Computed values

When Hf₃Pt₂AuZn₃ [P6̄2m] is calculated with r2SCAN, the ε_2^inter(3 eV) is 13 and the ε_2^inter(5 eV) is 9.8.

When AgZn₂GaTe₄ [I4̄2m] is calculated with r2SCAN+rVV10, the √⟨u²⟩ per Cartesian component for Ag at 0 K is 0.050 angstrom, the √⟨u²⟩ per Cartesian component for Zn at 0 K is 0.051 angstrom, the √⟨u²⟩ per Cartesian component for Ga at 0 K is 0.046 angstrom and the √⟨u²⟩ per Cartesian component for Te at 0 K is 0.040 angstrom.

We ran r2SCAN+rVV10 on HgBiAs [P3m1] and found that its theoretical E_g (with SOC) is 0.00 eV.

When a bilayer of SbPO₄ is calculated with r2SCAN+rVV10, the W_sep is 0.471 J/m2, the interlayer shear stiffness is 47.2 GPa/nm and the z_min(upper-layer nuclei) − z_max(lower-layer nuclei) is 1.880 angstrom.

When Bi₄CoAl₇O₁₈ [P2] is calculated with r2SCAN, the r2SCAN band gap without spin-orbit coupling is 2.27 eV.

When a Li_Ca center in orthorhombic Ca₂Si [Pnma] (site 4c at 0.15 0.25 0.58) is calculated with HSE06, the transition level ε(-1/0) measured from the VBM is 0.01 eV and the transition level ε(-1/0) measured down from the CBM is 0.70 eV.

When Ca2Zn5Ge [Cmcm] is calculated with r2SCAN+rVV10, the shear modulus G is 30 GPa and the Young's modulus is 77 GPa.

We ran r2SCAN on Sr₂CeSnO₆ [P2₁/c] and found that its EFG V_zz (Sr) is -4.92 ×10²¹ V/m², its Sr quadrupolar asymmetry parameter η_Q is 0.22, its modulus of the strontium nuclear quadrupole coupling e²Qq/h is 36.3 MHz, its Sr NQR frequency ν_NQR (highest line) is 6.03 MHz, its EFG V_zz (Ce) is 3.02 ×10²¹ V/m² and its Ce quadrupolar asymmetry parameter η_Q is 0.28.